Calculations on VWP2 in Pmc21 with HSE06 yield a volume of the conventional unit cell of 109.4 Å³ and a number of atoms in the cell of 8.
With r²SCAN+rVV10, we obtain for Zn₂SnP₂Te in I4̄m2 a volume of the conventional unit cell of 289.1 Å³, a number of atoms in the cell of 12 and a volume per atom of 24.09 Å³.
Calculations on Li₈Cu₃Co₂O₁₀ in Cm with PBE+U yield a volume of the conventional unit cell of 467.8 Å³, a number of atoms in the cell of 46 and a volume per atom of 10.17 Å³.
Calculations on CaNi₂Cd in R3̄m with r²SCAN yield a volume of the conventional unit cell (hexagonal axes) of 235.4 Å³ and a number of formula units Z of 3.
Calculations on LaRhNH in Pmmm with r²SCAN yield a volume of the conventional unit cell of 54.48 Å³, a number of atoms in the cell of 4 and a volume per atom of 13.62 Å³.
Calculations on PbAl₂ZrO₆ in Imm2 with PBEsol yield a volume of the conventional unit cell of 210.0 Å³, a number of atoms in the cell of 20 and a volume per atom of 10.50 Å³.
With r²SCAN, we obtain for Ba₅Sb₃P in Cmc2₁ a volume of the conventional unit cell (Z = 4) of 1430 Å³.
Calculations on Ti₅O in C2/c with r²SCAN yield a volume of the conventional unit cell of 356.9 Å³, a number of formula units Z of 4 and a volume per atom of 14.87 Å³.